Computed values

With PET-OMAD-S (machine-learned potential), we obtain for tetragonal TiZrMg2 (space group P4mm) a unit-cell volume of 82.97 Å³ and a number of formula units Z of 1.

Calculations on cubic beryllium telluride (BeTe) (space group F-43m) with r2SCAN yield a unit cell volume of 181.3 Å³ and a number of atoms in the cell of 8.

Calculations on orthorhombic Ca3PSb (space group Pmmn) with PBEsol yield a unit cell volume of 280.5 Å³ and a number of formula units Z of 2.

With r2SCAN, we obtain for 2H-Ni7La2 a cell volume of 527.8 Å³ and a number of atoms in the cell of 36.

Calculations on rhombohedral GeBi2Te4 (space group R3m) with rev-vdW-DF2 yield a conventional cell volume (hexagonal axes, Z = 3) of 684.0 Å³ and a volume per atom of 32.57 Å³.

With PET-OMAD-S (machine-learned potential), we obtain for tetragonal Al2GaInN4 (space group P-42m) a cell volume V of 94.82 Å³ and a number of formula units Z of 1.

Calculations on monoclinic Ga3Te4Cl (space group P2_1/m) with r²SCAN+rVV10 yield a cell volume V of 498.2 Å³, a number of formula units Z of 2 and a volume per atom of 31.14 Å³.

Calculations on trigonal Au11PdZr33C30 (space group P-3) with r2SCAN yield a unit-cell volume of 1066 Å³ and a number of atoms in the cell of 75.

With r²SCAN-L, we obtain for tetragonal lithium orthoniobate (Li3NbO4) (space group I-42m) a unit-cell volume of 179.5 Å³, a number of atoms in the cell of 16 and a volume per atom of 11.22 Å³.

With LDA, we obtain for tetragonal ZnFe6Ge (space group P4/mmm) a cell volume V of 89.07 Å³ and a number of formula units Z of 1.

Calculations on tetragonal Mg4GeS5 (space group I4) with r2SCAN yield a unit-cell volume of 364.5 Å³ and a number of atoms in the cell of 20.

With r2SCAN, we obtain for Ti7Si3 (space group P63mc) a cell volume V (Z = 2) of 321.2 Å³.

Calculations on Re2AgZn (space group P4/mmm) with r2SCAN yield a unit cell volume (Z = 1) of 60.08 Å³ and a volume per atom of 15.02 Å³.

Calculations on tetragonal copper cadmium germanium selenide with r2SCAN yield a cell volume V of 369.9 Å³, a number of formula units Z of 2 and a volume per atom of 23.12 Å³.

Calculations on tetragonal Ir2Nb (space group I4/mmm) with r2SCAN yield a unit-cell volume (6 atoms) of 94.50 Å³.

With LDA, we obtain for thenardite (Na2SO4) (space group Fddd) a unit-cell volume (Z = 8) of 661.9 Å³.